Simulation summary

Q: What does RS-DDH+SOC give for Ti3N2O3 (Cmcm, orthorhombic)?
A: The calculated direct band gap is 2.728 eV.

Q: What does GW (G0W0 from r2SCAN) give for Cd2Pb3S3Se2 (Imm2)?
A: The calculated direct band gap is 1.489 eV.